| formula | symmetry | case | experiment | theory | remark | result |
|---|---|---|---|---|---|---|
| Ag$_{2}$MgF$_{4}$ | I4/mmm, no. 139 | - | - | r2SCAN meta-GGA | - | single-crystal elastic constant C11 129 GPa; single-crystal elastic constant C12 44.9 GPa; single-crystal elastic constant C13 60.3 GPa; single-crystal elastic constant C33 140 GPa; single-crystal elastic constant C44 1.9 GPa; single-crystal elastic constant C66 26.7 GPa |
| NbSb$_{3}$O$_{8}$ | Pc, no. 7 | - | - | r2SCAN meta-GGA | - | average self-force constant of Nb 455 N/m; average self-force constant of Sb 345 N/m; average self-force constant of O 213 N/m |
| Ba$_{3}$GeSe$_{5}$ | I4/mcm, no. 140 | - | - | MACE-MPA-0+D3(BJ) (machine-learned potential) | - | bulk elastic modulus 34 GPa |
| B8 MgTe | - | - | MgTe (phase not stated): band gap = 3.49 eV | HSE06 hybrid DFT | - | calculated band gap 1.51 eV |
| ZrSi$_{2}$ | Cmcm, no. 63 | Ge in dilute solid solution | - | r2SCAN meta-GGA | it replaces Si; with a chemical potential of -0.01 eV for the replaced atom | dissolution energy from the elemental solute 0.06 eV |
| La6WO12 | R-3 | electrons | - | r2SCAN with spin–orbit coupling | The electrons are so heavy that they may hop rather than move in bands, which the calculation assumes | Seebeck coefficient at 300 K and a carrier concentration of 1e+18 cm⁻³ -757 uV/K; Seebeck coefficient at 300 K and a carrier concentration of 1e+19 cm⁻³ -558 uV/K; Seebeck coefficient at 300 K and a carrier concentration of 1e+20 cm⁻³ -359 uV/K; Seebeck coefficient at 300 K and a carrier concentration of 1e+21 cm⁻³ -151 uV/K |
| a-SiBC (atomic ratio Si:B:C = 10:42:48, 2.847 g/cm3) | - | - | - | r2SCAN+rVV10 | a learned potential made the glass; the glass is under strong stress; this method failed its lab check; its conductivities tend to be low | AF thermal conductivity at 100 K 0.489 W m⁻¹ K⁻¹; AF thermal conductivity at 150 K 0.879 W m⁻¹ K⁻¹; AF thermal conductivity at 200 K 1.23 W m⁻¹ K⁻¹; AF thermal conductivity at 250 K 1.52 W m⁻¹ K⁻¹; AF thermal conductivity at 400 K 2.06 W m⁻¹ K⁻¹; AF thermal conductivity at 500 K 2.26 W m⁻¹ K⁻¹ |
| Ba$_{5}$Y$_{2}$Al$_{2}$ZrO$_{13}$ | P6$_{3}$/mmc, no. 194 | - | - | r2SCAN shifted to the HSE06 gap | - | direct absorption onset at α = 1 μm⁻¹ 4.37 eV; calculated offset of the absorption onset above the band gap 0.43 eV; direct absorption onset at α = 10 μm⁻¹ 6.15 eV; direct optical absorption coefficient α at λ = 589 nm 0.00 per μm; photovoltaic efficiency limit of a 0.5 μm film from direct optical transitions 0.0 % |
| AlOF | Pnma, no. 62 | - | - | r2SCAN meta-GGA | - | magnetic moment 0.00 Bohr magnetons per atom |
| NpBr$_{3}$ | P6$_{3}$/m, no. 176 | - | formation enthalpy = -725 kJ/mol (hexagonal, 298 K) | PET-OMat-S+D3(BJ) (machine-learned potential) | - | formation energy per atom -1.56 eV per atom |
| Zr$_{4}$Al$_{3}$ | P6/mmm, no. 191 | - | resistivity = 105.6 μΩ cm (293 K) | DFT (PBEsol) | - | intrinsic resistivity at 300 K 25.5 micro-ohm cm |
| KNa2BO3 | Pmmn | - | - | HSE06 hybrid DFT | - | high-frequency dielectric constant 2.33; refractive index n 1.53; optical birefringence 0.061; reflectance R (hν < E$_{g}$) 0.043; electronic polarizability 6.78 Å³ per formula unit |